- Os2CoGe [F-43m]: SevenNet-0 (machine-learned potential) lowest zone-centre optic mode frequency (negative when imaginary) -102.6 cm-1
- Ti5PdPt2 [P-4m2]: r2SCAN meta-GGA bulk modulus B0 178 GPa
- P63/mmc Cr2AlC(0001) on Fm-3m Mg2Ge(111): r²SCAN+rVV10 minimum interfacial distance 2.52 angstrom, potential step due to the interface dipole 1.95 eV
- InGa2CrS6 [C2/c]: r2SCAN meta-GGA magnitude of the Ga quadrupole coupling constant 12.7 MHz, highest ν_NQR(Ga) 7.24 MHz, Vzz(Cr) -0.48 ×10²¹ V/m², EFG asymmetry (Cr) 0.59, magnitude of the Cr quadrupole coupling constant 1.75 MHz, highest ν_NQR(Cr) 0.924 MHz
- In5GaAs3PSb2 [P1], (010) in-plane biaxial strain of +2.4%, no out-of-plane cell relaxation: DFT (PBEsol) lowest zone-centre optic mode frequency (negative when imaginary) 43.05 cm-1
- Hf3ZrS8, freestanding sheet: WC ionization potential (IP) 6.38 eV
- C19H14N2O4 [P-1]: HSE06 hybrid DFT theoretical VBM–CBM gap 2.16 eV
- Be(0001) on LaScO3(100) (orthorhombic perovskite structure): r²SCAN+rVV10 with HSE06 band edges Schottky barrier to the conduction band 1.61 eV
- CrCl3·6H2O [R-3c]: r²SCAN+U+rVV10 average Bader volume of Cr 7.6 Å3, average Bader volume of O 17.0 Å3, average Bader volume of H 1.8 Å3, average Bader volume of Cl 34.5 Å3
- Ba3Al2S6 [C2/c], CB electrons: r²SCAN+SOC maximum PF/τ at 300 K 7.9 ×10¹⁰ W/(m K² s), maximum PF/τ at 600 K 14 ×10¹⁰ W/(m K² s), maximum PF/τ at 900 K 18 ×10¹⁰ W/(m K² s)
- BaFeIrO6 [P312]: r²SCAN+U total magnetic moment per atom 0.00 Bohr magnetons per atom
- PtSiSb [Pbca], H interstitial (H(i)): HSE06 hybrid DFT (+/0) charge transition level above the VBM 0.38 eV, (+/0) charge transition level below the CBM 0.00 eV
- I-42d MgGeP2(110) on P4/nmm LaSF(001), fit 2: r²SCAN+rVV10 with HSE06 band edges valence band offset of MgGeP2 with respect to LaSF 1.60 eV, conduction band offset of MgGeP2 with respect to LaSF 1.33 eV
- TaNb2C2 [R-3m]: MACE-MPA-0 (machine-learned potential) heat of formation -0.60 eV atom⁻¹
- K2MgH3F [Immm], pressure: 4.5 GPa: DFT (PBEsol) ε(0) 6.4
- Nb5Se2 [I4/mmm]: r²SCAN+rVV10 N(E) within ~0.4 eV of EF 0.662 states/eV per atom